ZnCl2 [Pna21]; the Bethe-Salpeter equation (on r2SCAN's bands); S1 exciton binding energy (BSE): 0.711 eV; E(first bright exciton) − E(S1): 0.000 meV; energy spacing from the lowest singlet exciton (S1) to the first nondark one: 0.000 meV; total oscillator strength per unit volume of the lowest-energy bright exciton: 1.93 per nm³; lowest bright exciton oscillator strength for optimally polarised light: 5.8 per nm³; ΔEST: 225.6 meV